Simulation summary

With r2SCAN+rVV10, we obtain for Fm-3m Ag(100) on Fm-3m SrS(100), fit 2 (remark: this method failed a lab check: work of separation) a W_sep of 0.759 J/m². Calculations on a Bi (0001)/ZnF2 (110) stack with r2SCAN+rVV10 (remark: this method failed a lab check: a work of adhesion's change between two substrates) yield a W_sep of 0.340 J/m², a work of adhesion (limited to the metal's work of cohesion) of 0.340 J/m² and a contact angle (CA) of 84.6 deg. Calculations on Cmcm Fe3Al2Si4 (001) on a Fm-3m Cu (110) substrate, lattice match 3 with r2SCAN+rVV10 yield a W_sep of 3.79 J/m², a shortest nearest-neighbour distance across the interface of 2.29 Å and a work function difference (Fe3Al2Si4 minus Cu) of 0.188 eV. Calculations on Fm-3m Au (111) on a C2/c Y2MoO6 (110) substrate with r2SCAN+rVV10 (remark: this method failed a lab check: work of separation) yield a W_sep of 0.366 J/m². Calculations on Pnnm CrB4 (101) on a Fm-3m Co2FeAl (100) substrate with r2SCAN+rVV10 yield a W_sep of 4.73 J/m², a shortest nearest-neighbour distance across the interface of 1.97 Å and a work function difference (CrB4 minus Co2FeAl) of 1.07 eV. With r2SCAN+rVV10, we obtain for a Cu (111)/CaWO4 (001) stack (remark: this method failed a lab check: a work of adhesion's change between two substrates) a W_sep of 0.52 J/m², a work of adhesion (limited to the metal's work of cohesion) of 0.52 J/m² and a contact angle (CA) of 136 deg. With r2SCAN+rVV10, we obtain for Fm-3m MgO (100) on an I4/mmm Bi2O2Te (103) substrate a W_sep of 0.55 J/m², a shortest nearest-neighbour distance across the interface of 2.18 Å and an interface dipole (ID) of -0.44 eV. Calculations on R-3m Pt3Te4(0001) on Pm-3m Ni3Ge(110) with r2SCAN+rVV10 yield a W_sep of 2.32 J/m², a shortest nearest-neighbour distance across the interface of 2.46 Å and a work function difference (Pt3Te4 minus Ni3Ge) of 0.391 eV. Calculations on R-3m LaSb5O12(10-14) on P-4m2 AlGaAs2(100) [zincblende (110)] with r2SCAN+rVV10 yield a W_sep of 1.89 J/m², a shortest nearest-neighbour distance across the interface of 1.77 Å and an interface dipole (ID) of -0.578 eV. Calculations on Fm-3m Al (110) on an I4_1/a AgTcO4 (112) substrate with r2SCAN+rVV10 (remark: this method failed a lab check: work of separation) yield a W_sep of 3.68 J/m². Calculations on Pm-3m ScF3 (100) on a C2/m BiSe2 (100) substrate with r2SCAN+rVV10 yield a W_sep of 0.52 J/m², a shortest nearest-neighbour distance across the interface of 2.31 Å and an interface dipole (ID) of 1.39 eV. With r2SCAN+rVV10, we obtain for Fm-3m Al (100) on a Pnma FeB (210) substrate a W_sep of 2.98 J/m², a shortest nearest-neighbour distance across the interface of 2.13 Å and a work function difference (Al minus FeB) of -0.73 eV.